First-principles data

formula & method & result \\
\hline
junction between GaSb and In$_{0.6875}$Ga$_{0.3125}$As$_{0.4375}$Sb$_{0.5625}$, strained to GaSb (001) & HSE06+SOC & conduction band offset E$_{c}$(In$_{0.6875}$Ga$_{0.3125}$As$_{0.4375}$Sb$_{0.5625}$) − E$_{c}$(GaSb) -0.573 eV; valence band offset E$_{v}$(GaSb) − E$_{v}$(In$_{0.6875}$Ga$_{0.3125}$As$_{0.4375}$Sb$_{0.5625}$) 0.117 eV; calculated energy gap of GaSb 0.589 eV; calculated energy gap of In$_{0.6875}$Ga$_{0.3125}$As$_{0.4375}$Sb$_{0.5625}$ 0.133 eV \\
junction between ZnSTe (56.25% Te) and ZnSe, strained to GaAs (001) & HSE06+SOC & conduction band offset E$_{c}$(ZnSe) − E$_{c}$(ZnS$_{0.4375}$Te$_{0.5625}$) -0.325 eV; valence band offset E$_{v}$(ZnS$_{0.4375}$Te$_{0.5625}$) − E$_{v}$(ZnSe) 0.661 eV; calculated energy gap of ZnS$_{0.4375}$Te$_{0.5625}$ 1.98 eV; calculated energy gap of ZnSe 2.32 eV \\
InAs/In0.5625Al0.4375As on In0.8125Al0.1875As(001) & HSE06+SOC & conduction band offset E$_{c}$(In$_{0.5625}$Al$_{0.4375}$As) − E$_{c}$(InAs) 0.573 eV; valence band offset E$_{v}$(InAs) − E$_{v}$(In$_{0.5625}$Al$_{0.4375}$As) 0.211 eV; calculated energy gap of InAs 0.313 eV; calculated energy gap of In$_{0.5625}$Al$_{0.4375}$As 1.10 eV \\
junction between ZnSe and Zn$_{0.5}$Mg$_{0.5}$S$_{0.75}$Se$_{0.25}$, strained to GaAs (001) & HSE06+SOC & conduction band offset E$_{c}$(Zn$_{0.5}$Mg$_{0.5}$S$_{0.75}$Se$_{0.25}$) − E$_{c}$(ZnSe) 0.292 eV; valence band offset E$_{v}$(ZnSe) − E$_{v}$(Zn$_{0.5}$Mg$_{0.5}$S$_{0.75}$Se$_{0.25}$) 0.799 eV; calculated energy gap of ZnSe 2.318 eV; calculated energy gap of Zn$_{0.5}$Mg$_{0.5}$S$_{0.75}$Se$_{0.25}$ 3.410 eV \\